First-principles data

According to HSE06, Cd2V2O7 [C2/m] has a calculated smallest direct gap of 4.21 eV and a calculated band gap including spin-orbit coupling of 3.95 eV. According to vdW-DF2, Cs2Hg3I8 [#8] has a calculated smallest direct gap of 1.23 eV. According to r2SCAN+U, SrCuNi2F8 [#65] has a calculated smallest direct gap of 2.86 eV. According to HSE06, MgNiBr4 [#166] has a calculated smallest direct gap of 3.81 eV. According to r2SCAN+rVV10, C30H34Co2N4O8 [P-1] has a calculated smallest direct gap of 1.59 eV. At the HSE06 level, Li3SrCuN2 [I41md] shows a calculated smallest direct gap of 1.53 eV and a calculated band gap including spin-orbit coupling of 1.33 eV. At the HSE06 level, RbYMgBr6 [#163] shows a calculated smallest direct gap of 5.58 eV, a calculated band gap including spin-orbit coupling of 5.41 eV and a calculated E_g^dir (with SOC) of 5.41 eV. At the HSE06 level, C6H6N4O4 [#2] shows a calculated smallest direct gap of 2.38 eV and a calculated band gap including spin-orbit coupling of 2.37 eV. At the HSE06 level, C18H14N2O3S [#2] shows a calculated smallest direct gap of 2.91 eV and a calculated band gap including spin-orbit coupling of 2.91 eV. According to r²SCAN, Ac3Ta2N5S2 [I4/mmm] has a calculated smallest direct gap of 0.84 eV and a calculated band gap including spin-orbit coupling of 0.61 eV. At the HSE06 level, (O2)Te16O32F30 [#1] shows a calculated smallest direct gap of 2.78 eV, a density of 3.65 g/cm^3 and an energy above the lowest-energy combination of other phases of 7 meV per atom. At the HSE06 level, TiFeIrGa [#216] shows a calculated smallest direct gap of 0.93 eV. At the HSE06 level, SbOF [#11] shows a calculated smallest direct gap of 4.37 eV, a calculated band gap including spin-orbit coupling of 4.25 eV and a calculated E_g^dir (with SOC) of 4.36 eV. At the HSE06 level, CsCd4As3 [#123] shows a calculated smallest direct gap of 0.84 eV and a calculated band gap including spin-orbit coupling of 0.76 eV. According to HSE06, Li2YPO [#123] has a calculated smallest direct gap of 0.56 eV, a calculated band gap including spin-orbit coupling of 0.52 eV and a calculated E_g^dir (with SOC) of 0.52 eV. At the GW (G0W0@r2SCAN) level, Ca2MgWO6 [P21/c] shows a calculated smallest direct gap of 5.61 eV, a quasiparticle renormalization factor Z at the VBM of 0.76, a CBM quasiparticle weight Z of 0.80, a calculated band gap including spin-orbit coupling of 5.41 eV and a calculated E_g^dir (with SOC) of 5.51 eV. According to HSE06, ZnNi4O5 [C2/m] has a calculated smallest direct gap of 3.97 eV. At the HSE06 level, InAl2N3 [#36] shows a calculated smallest direct gap of 2.77 eV, a density of 4.92 g/cm^3 and an energy above the lowest-energy combination of other phases of 97 meV per atom. At the r2SCANh level, MgBeSn2P4 [#82] shows a calculated smallest direct gap of 2.06 eV, a calculated band gap including spin-orbit coupling of 1.95 eV, a density of 3.69 g/cm^3 and an energy above the lowest-energy combination of other phases of 31 meV per atom. According to HSE06, RbCoSbF6 [#143] has a calculated smallest direct gap of 4.91 eV and a calculated band gap including spin-orbit coupling of 4.76 eV. According to HSE06, KAgZnSe2 [#67] has a calculated smallest direct gap of 2.25 eV and a calculated band gap including spin-orbit coupling of 2.25 eV. At the r²SCAN level, BaPbZn2F8 [#82] shows a calculated smallest direct gap of 5.43 eV and a calculated band gap including spin-orbit coupling of 5.10 eV. At the HSE06 level, Cs2Bi2ZnSe5 [Pnma] shows a calculated smallest direct gap of 2.12 eV, a calculated band gap including spin-orbit coupling of 1.40 eV and a calculated E_g^dir (with SOC) of 1.47 eV. When CdSc2S4 (Fd-3m) is measured, the band gap is 2.3 eV (spinel). According to r2SCANh, CdSc2S4 [Fd-3m] (on the r2SCAN structure) has a calculated smallest direct gap of 1.98 eV. Experiment gives GaP (F-43m) a smallest direct gap of 2.78 eV (zincblende, 300 K, at zone centre) and a band gap of 2.25 eV (p-type). According to HSE06, 3C-GaP has a calculated smallest direct gap of 2.80 eV and a calculated band gap including spin-orbit coupling of 2.23 eV. At the HSE06 level, K2AcBiS4 [#10] shows a calculated smallest direct gap of 2.87 eV, a calculated band gap including spin-orbit coupling of 2.22 eV and a calculated E_g^dir (with SOC) of 2.39 eV. According to HSE06, HAsO3 [#14] has a calculated smallest direct gap of 5.52 eV, a density of 2.72 g/cm^3 and an energy above the lowest-energy combination of other phases of 50 meV per atom. According to HSE06, PmSmHo2N4 [#10] (remark: 4f levels left out) has a calculated smallest direct gap of 0.71 eV. According to HSE06, LaIn2GaBr6 [#146] has a calculated smallest direct gap of 3.61 eV and a calculated band gap including spin-orbit coupling of 3.53 eV. At the r²SCAN level, Na3TmY2S6 [#12] (remark: 4f levels left out) shows a calculated smallest direct gap of 3.08 eV. At the HSE06 level, Li2Fe3(P2O7)2 [P21/c] shows a calculated smallest direct gap of 4.00 eV. At the HSE06 level, LaTaN3 [#12] shows a calculated smallest direct gap of 2.75 eV, a calculated band gap including spin-orbit coupling of 2.54 eV and a calculated E_g^dir (with SOC) of 2.74 eV.